Simulation summary

tetragonal YAl₂ intermetallic (I4₁/amd)
functional: r2SCAN
volume of the unit cell (Z = 4): 271.3 Å³
volume per atom: 22.61 Å³

Pt2SeO (P4/mmm)
functional: r2SCAN
unit-cell volume: 61.11 Å³
number of atoms in the cell: 4

cubic perovskite BaRuO3 (Pm-3m)
functional: PBEsol
unit cell volume: 62.85 Å³
number of formula units Z: 1
volume per atom: 12.57 Å³

rhombohedral copper manganese telluride (CuMnTe₂) (R3̄m)
functional: PBE
conventional cell volume (hexagonal axes, 12 atoms): 266.1 Å³

rhombohedral sodium lead mercury chloride (Na₂PbHgCl₆) (R3)
functional: HSE06
cell volume V (hexagonal axes): 822.3 Å³
number of atoms in the cell: 30

C15 CaAl2 (Fd-3m)
functional: r²SCAN0
unit cell volume (24 atoms): 511.4 Å³
volume per atom: 21.31 Å³

CaMgZn (Cmcm)
functional: r2SCAN
volume of the unit cell: 294.2 Å³
number of formula units Z: 4
volume per atom: 24.52 Å³

orthorhombic copper indium tin antimonide (Cu₆In₂SnSb) (Pmm2)
functional: r2SCAN
conventional cell volume (Z = 1): 171.2 Å³

V3W (Immm)
functional: r2SCAN
volume of the conventional unit cell: 111.3 Å³
number of atoms in the cell: 8

cubic Al₃Ga intermetallic (Pm3̄m)
functional: PBEsol
conventional cell volume: 65.40 Å³
number of formula units Z: 1

tetragonal Pt₄SiGe₃ (I4mm)
functional: PBE
cell volume V: 256.8 Å³
number of formula units Z: 2

triclinic sodium tin oxide (Na₄SnO₄) (P1̄)
functional: r2SCAN
conventional cell volume (Z = 2): 267.1 Å³